Calculated properties

We ran hybrid DFT (HSE06) on the (Al_Hf–Sr_Hf) defect complex in ordered Hf0.5Zr0.5O2 (Pc, #7) (compositionally ordered alloy) (remark: the host may rearrange around Al_Hf–Sr_Hf(0); the host may rearrange around Al_Hf–Sr_Hf(-1)) and found that its (1-/0) level relative to the valence band maximum is 0.78 eV and its (1-/0) level's depth below the conduction band minimum is 4.81 eV. We ran r2SCAN with HSE06 band edges on the point defect H_i in zinc oxysulfate (Zn3O(SO4)2) (P21/m, #11) and found that its (1-/1+) level relative to the valence band maximum is 3.87 eV and its (1-/1+) level's depth below the conduction band minimum is 1.75 eV. We ran hybrid DFT (HSE06) on the point defect V_Ba in Ba2GeTe2Se2 (P21/m, #11) (crystallographic site 2e, x/a = 0.23, y/b = 0.25, z/c = 0.56) (remark: further charges may be stable) and found that its (2-/0) level relative to the valence band maximum is 0.46 eV and its (2-/0) level's depth below the conduction band minimum is 1.09 eV. When the point defect F_S in BiInS3 (Pnma, #62) (multiplicity 4, Wyckoff letter c, fractional position 0.5, 0.25, 0.12) is calculated with r2SCAN+rVV10 with HSE06 band edges, the (0/1+) level relative to the valence band maximum is 2.17 eV and the (0/1+) level's depth below the conduction band minimum is 0.01 eV. We ran r2SCAN+rVV10 with HSE06 band edges on the point defect F_Se in AgBi2Se3Cl (P21/m, #11) (crystallographic site 2e, x/a = 0.69, y/b = 0.25, z/c = 0.59) and found that its (0/1+) level relative to the valence band maximum is 1.10 eV and its (0/1+) level's depth below the conduction band minimum is 0.00 eV. When Ga vacancy in BiGaIr2S6 (P21/m) is calculated with r2SCAN with HSE06 band edges (remark: further charges may be stable), the (2-/1-) level relative to the valence band maximum is 0.85 eV, the (2-/1-) level's depth below the conduction band minimum is 0.80 eV, the (3-/2-) level relative to the valence band maximum is 1.21 eV and the (3-/2-) level's depth below the conduction band minimum is 0.44 eV. We ran hybrid DFT (HSE06) on interstitial H in Sm2CoScO6 (P21/c) (remark: 4f levels left out) and found that its (0/1+) level relative to the valence band maximum is 2.52 eV and its (0/1+) level's depth below the conduction band minimum is 1.78 eV. We ran hybrid DFT (HSE06) on the point defect Mg_i in magnesium orthotellurate (Mg3TeO6) (R-3, #148) (remark: further charges may be stable) and found that its (1+/2+) level relative to the valence band maximum is 4.12 eV, its (1+/2+) level's depth below the conduction band minimum is 0.99 eV, its (0/1+) level relative to the valence band maximum is 4.21 eV and its (0/1+) level's depth below the conduction band minimum is 0.89 eV. We ran hybrid DFT (HSE06) on the point defect V_Ti in magnesium orthotitanate (Mg2TiO4) (P4122, #91) (remark: further charges may be stable) and found that its (1-/0) level relative to the valence band maximum is 2.10 eV, its (1-/0) level's depth below the conduction band minimum is 3.14 eV, its (2-/1-) level relative to the valence band maximum is 2.36 eV, its (2-/1-) level's depth below the conduction band minimum is 2.88 eV, its (3-/2-) level relative to the valence band maximum is 2.84 eV and its (3-/2-) level's depth below the conduction band minimum is 2.39 eV. We ran DFT (r2SCAN) on the (Ca_Zr–Cl_O) defect complex in monoclinic zirconia (remark: the host may rearrange around Ca_Zr–Cl_O(+3); Ca_Zr–Cl_O(+3) may not be converged; the host may rearrange around Ca_Zr–Cl_O(+2); a lower state of Ca_Zr–Cl_O(+2) may be missing) and found that its (2+/3+) level relative to the valence band maximum is -0.32 eV. We ran DD-RSH-CAM on the point defect H_i in rhombohedral barium titanate (remark: further charges may be stable) and found that its (0/1+) level relative to the valence band maximum is 3.59 eV. When interstitial H in cinnabar (HgS) (P3221) is calculated with hybrid DFT (HSE06), the (1-/1+) level relative to the valence band maximum is 2.07 eV and the (1-/1+) level's depth below the conduction band minimum is 0.23 eV. We ran r2SCAN with HSE06 band edges on the point defect Nb_W in low-temperature La2WO6 (4a (0.05, 0.73, 0.82)) and found that its (2+/3+) level relative to the valence band maximum is 0.36 eV and its (2+/3+) level's depth below the conduction band minimum is 4.38 eV. We ran r2SCAN with HSE06 band edges on the point defect Pt_Ba in Ba4PtTi2O10 (Cmce, #64) (Wyckoff site 8f, x = 0, y = 0.23, z = 0.1) and found that its (1+/2+) level relative to the valence band maximum is 0.47 eV, its (1+/2+) level's depth below the conduction band minimum is 3.23 eV, its (0/1+) level relative to the valence band maximum is 1.10 eV, its (0/1+) level's depth below the conduction band minimum is 2.61 eV, its (2-/0) level relative to the valence band maximum is 2.19 eV and its (2-/0) level's depth below the conduction band minimum is 1.52 eV. We ran hybrid DFT (HSE06) on the point defect O_i in palmierite-type barium orthovanadate and found that its (1+/2+) level relative to the valence band maximum is 0.77 eV, its (1+/2+) level's depth below the conduction band minimum is 4.61 eV, its (0/1+) level relative to the valence band maximum is 1.06 eV, its (0/1+) level's depth below the conduction band minimum is 4.32 eV, its (2-/0) level relative to the valence band maximum is 3.39 eV and its (2-/0) level's depth below the conduction band minimum is 1.99 eV. We ran hybrid DFT (HSE06) on the point defect Zr_i in lanthanum zirconate (La2Zr2O7) (C2/m, #12) and found that its (3+/4+) level relative to the valence band maximum is 3.21 eV, its (3+/4+) level's depth below the conduction band minimum is 2.43 eV, its (2+/3+) level relative to the valence band maximum is 3.90 eV, its (2+/3+) level's depth below the conduction band minimum is 1.74 eV, its (1+/2+) level relative to the valence band maximum is 4.52 eV and its (1+/2+) level's depth below the conduction band minimum is 1.11 eV. When the point defect H_i in Ba3W2O9 (R-3c, #167) is calculated with DD-RSH-CAM, the (1-/1+) level relative to the valence band maximum is 5.05 eV and the (1-/1+) level's depth below the conduction band minimum is 1.41 eV. When the (N_O–N_O) defect complex in IGZO (InGaZnO4) (P2/m, #10) (compositionally ordered alloy) is calculated with PBE0 (remark: N_O–N_O(+4) can rearrange into a lower defect; N_O–N_O(+4) may not be converged; N_O–N_O(+3) may not be converged), the (3+/4+) level relative to the valence band maximum is 1.74 eV. We ran DFT (r2SCAN) on Ca vacancy in CaF2 (Fm-3m) and found that its (2-/1-) level relative to the valence band maximum is 1.00 eV. We ran r2SCAN with HSE06 band edges on the point defect Ti_i in Sr5Ti2N6 (C2/c, #15) (remark: further charges may be stable) and found that its (0/1+) level relative to the valence band maximum is 2.25 eV and its (0/1+) level's depth below the conduction band minimum is 0.34 eV. We ran r2SCAN+rVV10 with HSE06 band edges on the point defect V_Ag in AgInGeTe4 (I-4, #82) and found that its (1-/0) level relative to the valence band maximum is 0.03 eV and its (1-/0) level's depth below the conduction band minimum is 1.32 eV. When the point defect C_As in skutterudite iridium triarsenide is calculated with r2SCAN with HSE06 band edges, the (1-/0) level relative to the valence band maximum is 0.00 eV and the (1-/0) level's depth below the conduction band minimum is 0.75 eV. We ran hybrid DFT (HSE06) on the point defect V_Ti in ordered Zr0.5Ti0.5O2 (P2/c, #13) and found that its (3+/4+) level relative to the valence band maximum is 1.00 eV, its (3+/4+) level's depth below the conduction band minimum is 3.75 eV, its (4-/0) level relative to the valence band maximum is 2.20 eV and its (4-/0) level's depth below the conduction band minimum is 2.54 eV. We ran DD-RSH-CAM on the point defect V_F in cryolite-type sodium hexafluoroscandate (crystallographic site 4e, x/a = 0.15, y/b = 0.18, z/c = 0.45) and found that its (0/1+) level relative to the valence band maximum is 10.87 eV, its (0/1+) level's depth below the conduction band minimum is 3.06 eV, its (1-/0) level relative to the valence band maximum is 11.74 eV and its (1-/0) level's depth below the conduction band minimum is 2.20 eV. When the point defect H_i in TiSnO4 (I41md, #109) is calculated with hybrid DFT (HSE06) (remark: further charges may be stable), the (0/1+) level relative to the valence band maximum is 3.17 eV and the (0/1+) level's depth below the conduction band minimum is 0.27 eV. We ran hybrid DFT (HSE06) on the point defect V_Ag in AgTaS3 (Cmcm, #63) and found that its (1-/0) level relative to the valence band maximum is 0.02 eV and its (1-/0) level's depth below the conduction band minimum is 0.36 eV. We ran r2SCAN with HSE06 band edges on the point defect Al_Sn in magnesium tin nitride (MgSnN2) (Pna21, #33) (remark: further charges may be stable) and found that its (1-/0) level relative to the valence band maximum is 0.67 eV and its (1-/0) level's depth below the conduction band minimum is 1.60 eV. We ran hybrid DFT (HSE06) on the point defect V_Se in YBiSe3 (P21/m, #11) (crystallographic site 2e, x/a = 0.75, y/b = 0.25, z/c = -0.02) (remark: further charges may be stable) and found that its (0/2+) level relative to the valence band maximum is 0.82 eV, its (0/2+) level's depth below the conduction band minimum is 1.10 eV, its (2-/0) level relative to the valence band maximum is 1.36 eV and its (2-/0) level's depth below the conduction band minimum is 0.56 eV. When the point defect Al_Mg in ordered Mg0.5Zn0.5S (Pmc21, #26) is calculated with r2SCAN with HSE06 band edges, the (0/1+) level relative to the valence band maximum is 3.82 eV, the (0/1+) level's depth below the conduction band minimum is 0.06 eV, the (1-/0) level relative to the valence band maximum is 3.84 eV and the (1-/0) level's depth below the conduction band minimum is 0.05 eV. We ran hybrid DFT (HSE06) on the (O_N–P_Si) defect complex in beta-silicon nitride (P63/m, #176) and found that its (0/2+) level relative to the valence band maximum is 1.80 eV, its (0/2+) level's depth below the conduction band minimum is 3.98 eV, its (2-/0) level relative to the valence band maximum is 4.53 eV and its (2-/0) level's depth below the conduction band minimum is 1.25 eV. We ran r2SCAN+rVV10 with HSE06 band edges on Mg on Ga's site in Cu2GaAlTe4 (I-4) and found that its (1-/0) level relative to the valence band maximum is 0.04 eV and its (1-/0) level's depth below the conduction band minimum is 1.55 eV. We ran r2SCAN with HSE06 band edges on the point defect V_Cd in ordered Mg0.8Cd0.2S (I-4m2, #119) and found that its (3+/4+) level relative to the valence band maximum is 0.01 eV, its (3+/4+) level's depth below the conduction band minimum is 3.73 eV, its (2+/3+) level relative to the valence band maximum is 0.06 eV, its (2+/3+) level's depth below the conduction band minimum is 3.67 eV, its (2-/1-) level relative to the valence band maximum is 2.10 eV and its (2-/1-) level's depth below the conduction band minimum is 1.64 eV.